crystal & symmetry & method & result \\
\hline
ZrSnF6 & R-3, No. 148 & r²SCAN & unit cell volume (hexagonal axes) 489.4 Å³; number of formula units Z 3; volume per atom 20.39 Å³ \\
indium(II) telluride & Fm-3m, No. 225 & MS2 & unit cell volume (Z = 4) 233.4 Å³; volume per atom 29.18 Å³ \\